Simulation summary

BaTeSe3 (P21/c, #14)
functional: r2SCAN+rVV10
cell volume: 602.2 Å³
number of atoms in the cell: 20

Al2BAs3 (Imm2, #44)
functional: PET-OMat-S+D3(BJ) (machine-learned potential)
cell volume: 233.6 Å³
number of formula units Z: 2
volume per atom: 19.46 Å³